First-principles data

monoclinic Fe1 Ni1 Y3 (C2/m) by DFT-LDA → net moment per formula unit 0.00 μB
Lu2Zr2O7 (C2/m) by r2SCAN meta-GGA → net moment per formula unit 0.00 μB
tetragonal In2 P1 Sb1 (I4̄2d) by HSE06 hybrid DFT → net moment per formula unit 0.00 μB
Fe3Ni5 (Cmmm) by DFT (PBEsol) → net moment per formula unit 11.00 μB
monoclinic Be1 N2 Ti1 (P2₁/c) by r2SCANh → net moment per formula unit 0.00 μB
tetragonal Cd1 S1 Se4 Zn4 (I4̄) by r2SCAN meta-GGA → net moment per formula unit 0.00 μB
CaZnNp2O8 (Cmmm) by r2SCAN meta-GGA → net moment per formula unit 0.00 μB
tetragonal Ac1 Ge1 Si1 Zn2 (I4mm) by DFT-LDA → net moment per formula unit 0.00 μB
Mo2VTe6 (C2/m) by TM (remark: other calculations of this phase find no net moment) → net moment per formula unit 1.7 μB
monoclinic Ag1 Au1 S3 Te1 (P2₁/c) by r2SCAN meta-GGA → net moment per formula unit 0.00 μB
tetragonal Br1 Ca2 Fe1 O3 (P4/nmm) by r2SCAN meta-GGA → net moment per formula unit 0.00 μB
trigonal Ag1 Ba1 Cu1 Te2 (P3m1) by HSE06+D3 → net moment per formula unit 0.00 μB
orthorhombic Cs1 Te6 Th2 (Amm2) by r2SCAN+rVV10 → net moment per formula unit 0.00 μB
rhombohedral F1 S1 Sm1 (R3̄m) by DFT (PBEsol) (remark: another spin order may be lower) → net moment per formula unit 5.00 μB
monoclinic Fe1 H8 Sr1 (P2₁/m) by DFT (PBE) → net moment per formula unit 0.00 μB
orthorhombic Co2 Ni3 P3 Y1 (Cmcm) by r2SCAN meta-GGA → net moment per formula unit 1.52 μB